{"compound": "Fr2KAlCl6", "space_group": "Fm-3m", "method": "PBEsol", "unit cell volume (Z = 4) [Å³]": 1193}
{"compound": "orthorhombic Ga5 Ru6 Ti1", "space_group": "Cmmm, orthorhombic", "method": "r2SCAN", "unit cell volume (24 atoms) [Å³]": 326.6, "volume per atom [Å³]": 13.61}
{"compound": "rhombohedral Cd4 S6 Se1 Zn3", "space_group": "R3m, rhombohedral", "method": "HSE06", "unit cell volume (hexagonal axes, Z = 3) [Å³]": 988.4, "volume per atom [Å³]": 23.53}
{"compound": "layered hexagonal ScN", "method": "PBEsol", "unit cell volume [Å³]": 52.79, "number of atoms in the cell": 4, "volume per atom [Å³]": 13.20}